Computed values

SevenNet-0 (machine-learned potential) run on La3Co [No. 62] finished: unit cell volume (Z = 4) = 479.5 Å³
PET-OMAD-S (machine-learned potential) run on Hf2ZrCN2 [No. 44] finished: unit cell volume (12 atoms) = 141.6 Å³
GGA-PBE run on CoCu [No. 187] finished: volume of the unit cell (2 atoms) = 22.96 Å³
HSE run on ordered Hf0.5Ti0.5Ir [No. 74] finished: unit cell volume (16 atoms) = 257.0 Å³
MACE-MPA-0 (machine-learned potential) run on Zr2TiN3 [No. 164] finished: cell volume V (Z = 1) = 68.18 Å³, volume per atom = 11.36 Å³
HSE run on alpha-copper indium selenide finished: volume of the unit cell (Z = 4) = 398.1 Å³
LDA run on CuAl2Se3Cl [No. 8] finished: volume of the conventional unit cell = 318.2 Å³, number of atoms in the cell = 14
r²SCAN-L run on ZrRuPdSi2 [No. 119] finished: unit cell volume (10 atoms) = 156.3 Å³, volume per atom = 15.63 Å³
EAM (force field) run on PtCo2PdNi4 [Pmmm] finished: conventional cell volume (8 atoms) = 94.73 Å³
GGA-PBEsol run on CdSnTeO6 [No. 149] finished: volume of the unit cell (Z = 1) = 116.3 Å³
GFN1-xTB (tight binding) run on titania (TiO2) [No. 152] finished: unit cell volume (9 atoms) = 153.2 Å³
HSE run on GaAl3P3As [Pm] finished: cell volume V = 168.7 Å³, number of atoms in the cell = 8